Computed values

We ran r²SCAN on Rh6TiSiB3 (P-6m2) and found that its cell volume is 129.5 Å³ and its number of atoms in the cell is 11.

When ordered Sr1.5Ca0.5Nb2SiO7 (P21) is calculated with SCAN, the cell volume (48 atoms) is 637.0 Å³ and the volume per atom is 13.27 Å³.

When graphite (C) (P63/mmc) is calculated with r²SCAN+rVV10, the cell volume is 34.73 Å³ and the number of atoms in the cell is 4.

We ran LDA on 6H-B NiBa3Sb2O9 and found that its cell volume (30 atoms) is 399.6 Å³.

We ran PBEsol on Be2ZnCdSe4 (Pm) and found that its cell volume is 164.8 Å³, its number of formula units Z is 1 and its volume per atom is 20.59 Å³.

When Ti3Co4Zn (R-3m) is calculated with PBEsol, the cell volume (hexagonal axes) is 294.0 Å³, the number of atoms in the cell is 24 and the volume per atom is 12.25 Å³.

When ZrSrSi2O7 (C2) is calculated with PBEsol, the cell volume (Z = 2) is 282.9 Å³.

When NbTa4CN4 (P3m1) is calculated with PBEsol, the cell volume (10 atoms) is 107.5 Å³.

When BaO2 (Pnma) is calculated with SevenNet-0+D3(BJ) (machine-learned potential), the cell volume is 205.2 Å³, the number of formula units Z is 4 and the volume per atom is 17.10 Å³.

When CrPtO4 (I41md) is calculated with HSE06, the cell volume is 240.0 Å³ and the number of formula units Z is 4.

We ran r²SCAN on Ba4Zn5As4O3 (Pmna) and found that its cell volume is 1366 Å³, its number of formula units Z is 4 and its volume per atom is 21.35 Å³.

When Tc2Ge (Pnma) is calculated with PBEsol, the cell volume is 168.0 Å³ and the number of atoms in the cell is 12.

We ran vdW-DF3-opt1 on InLaH6 (R-3m) and found that its cell volume (hexagonal axes, 24 atoms) is 253.1 Å³ and its volume per atom is 10.54 Å³.

We ran r²SCAN+D3(BJ) on Bi2Br4ICl (Cm) and found that its cell volume is 585.9 Å³ and its number of formula units Z is 2.

When MgCuZn2O4 (Pm) is calculated with LDA, the cell volume (Z = 2) is 181.2 Å³.

When CuIr4La2As3 (P-4m2) is calculated with r²SCAN, the cell volume (Z = 1) is 182.7 Å³.